First-principles data

According to r²SCAN, LiScGe2O6 (#146) has an atomic volume of 10.0 Å3/atom. According to r²SCAN, Zr2Nb6C7 (#212) has an atomic volume of 12.5 Å3/atom.